Q: What does PBEsol+DMFT give for monoclinic VF2Cl2 [P2/c, No. 13] (at 3 GPa)?
A: The largest persistent d-electron local moment in the paramagnet is 1.037 μB and the largest equal-time local magnetic moment of any d shell is 1.583 μB.

Task: estimate the r²SCAN result for antiperovskite AlLa3C.
Answer: average atomic basin volume of lanthanum from Bader analysis 26.0 Å^3, average atomic basin volume of aluminum from Bader analysis 46.3 Å^3 and average atomic basin volume of carbon from Bader analysis 17.9 Å^3

Task: estimate the r²SCAN result for orthorhombic Pt5IrRh6 [Immm, No. 71].
Answer: Rh 4d partial density of states at the Fermi level per eV per Rh atom 1.62, Ir 5d partial density of states at the Fermi level per eV per Ir atom 1.40 and Pt 5d partial density of states at the Fermi level per eV per Pt atom 1.21

Q: What does r2SCAN+D3(BJ) give for TaNbI6Br2 [C2] (+1.5% uniaxial strain along [010])?
A: The ΔE vs. the undeformed cell is 1.614 meV per atom and the tension-positive uniaxial stress is 0.977 GPa.

Task: estimate the r²SCAN result for orthorhombic In9Pd4Ca11 [Cmmm, No. 65].
Answer: 4d orbital population per Pd atom (occupied states) 9.6, occupied Pd 4d band center relative to the Fermi level -2.77 eV, 5s orbital population per In atom (occupied states) 1.5, occupied In 5s band center relative to the Fermi level -5.23 eV, 5p orbital population per In atom (occupied states) 2.8 and occupied In 5p band center relative to the Fermi level -1.58 eV

Q: What does r²SCAN give for Ag6AuZn2 [C2/m]?
A: The modulus of elasticity in shear is 24.1 GPa, the modulus of elasticity is 67.3 GPa, the Poisson ratio is 0.39, the density is 10.8 g cm⁻³, the bulk modulus (K) is 105 GPa and the universal anisotropic index is 5.2.

Task: estimate the r2SCAN+rVV10 result for cubic Pd3Li2B [P4332, No. 212].
Answer: atomization energy per atom 4.23 eV atom⁻¹

Q: What does HSE06 give for an I vacancy defect (v_I) in triclinic C11H10Cu2I2N2S [P-1, No. 2] (site 2i at 0.4 0.23 0.56)?
A: The donor level (+1/0) above Ev is 2.19 eV and the donor level (+1/0) below Ec is 0.59 eV.